Computed values

CuMg₂GaS₄ in I-42m, Mg-on-Cu antisite defect
functional: HSE06
remark: further charges may be stable
transition level above valence band (+1/-1): 2.86 eV
transition level below conduction band (+1/-1): 0.10 eV

LaPtAl₂Ge in I4mm
functional: r2SCAN
remark: metallic, and in good metals electrons carry most of the heat
bulk over shear modulus: 1.73
longitudinal sound speed: 4.85 km/s
transverse sound speed: 2.77 km/s
mean sound speed: 3.08 km/s
Debye temperature: 338 K
minimum lattice thermal conductivity: 0.78 W/(m K)

Nb₂PdPt in Cmmm
functional: r2SCAN
field gradient's asymmetry (Nb): 0.97
quadrupole coupling size (Nb): 18.4 MHz
highest NQR line (Nb): 2.83 MHz
field gradient Vzz (Pd): -2.49 ×10²¹ V/m²

spherocobaltite (CoCO₃)
functional: revTPSS
energy of formation: -1.11 eV per atom
lab value: formation enthalpy -702.5 kJ/mol, or -1.456 eV/atom (hexagonal, 298 K)

BaAgF₅ in P-1, hole carriers
functional: HSE06 with spin–orbit coupling
Seebeck coefficient at 900 K (doping 1e+18 per cm³): 799 μV/K
Seebeck coefficient at 900 K (doping 1e+19 per cm³): 601 μV/K
Seebeck coefficient at 900 K (doping 1e+20 per cm³): 402 μV/K
Seebeck coefficient at 900 K (doping 1e+21 per cm³): 199 μV/K

Na₃Cr(PO₄)₂ in C2/m
functional: HSE06
calculated least direct gap: 5.02 eV

Rb₃Ta₂AsS₁₁ in Cc
functional: r2SCAN+rVV10
elastic constant (C11): 47.3 GPa
elastic constant (C12): 12.4 GPa
elastic constant (C13): 17.1 GPa
elastic constant (C22): 27.2 GPa
elastic constant (C23): 12.1 GPa
elastic constant (C33): 34.7 GPa

AgIrS2 in R-3m
functional: r2SCAN
gap slope with pressure: 6.8 meV/GPa
calculated gap slope with log volume: -0.73 eV
calculated least direct gap slope with log volume: -0.07 eV
hydrostatic bulk modulus: 106 GPa

Sc₂NiPdGa₄ in Amm2
functional: r2SCAN
resistivity times mean free path along worst axis: 21.3 ×10⁻¹⁶ Ω m²

Ca₅VO₆ in C2/m, +2% uniaxial strain along [010]
functional: HSE06
remark: not the ground state
volume: 13.2 Å³ per atom

ordered zinc-blende SiGe, Wᵢ migration, net charge 0
functional: RPA+ on r2SCAN's orbitals
remark: At the highest saddle the closed shell isn't the lowest electronic state; If the spin changes on the way, to 2 unpaired electrons, the barrier in r2SCAN could be as low as 2.16 eV; If the spin changes on the way, to 2 unpaired electrons, the barrier in HSE06 could be as low as 2.18 eV; If the spin changes on the way, to 4 unpaired electrons, the barrier in r2SCAN in the smaller cell could be as low as 2.20 eV; r2SCAN's gap at that k-point is only 0.40 eV in one structure, and the RPA is unsure at small gaps; r2SCAN's own value at that k-point differs by 0.32 eV from that with the cell's usual sampling, so the defect's levels disperse or its state differs
migration barrier (in all three dimensions): 2.53 eV

Sr₂Au₂Sn₃ in Cmcm
functional: r2SCAN
interband ε2 (0.5 eV): 25
interband ε2 (0.75 eV): 23
interband ε2 (1 eV): 19
interband ε2 (1.25 eV): 16
interband ε2 (1.5 eV): 20
interband ε2 (2 eV): 21

C28H22Cl4O4 in P-1
functional: r2SCAN+rVV10
mean Bader charge (C): 0.12 e
mean Bader charge (H): 0.10 e
mean Bader charge (O): -1.21 e
mean Bader charge (Cl): -0.23 e

VSe in P6₃/mmc, -2.4% biaxial strain in the (0001) plane
functional: HSE06
remark: not the ground state; doubtful
calculated band gap: 1.39 eV

MnCd₅In in P1
functional: r2SCAN
net moment: 0.00 μB per atom

K₄Sc₃RuO₈ in R-3m
functional: r2SCAN shifted to the HSE06 gap
refractive index at long wavelengths: 1.94
electronic permittivity: 3.77
refractive index at 589 nm: 1.99
birefringence at long wavelengths: 0.135
birefringence at 589 nm: 0.167
onset of direct absorption at 1 per μm: 2.36 eV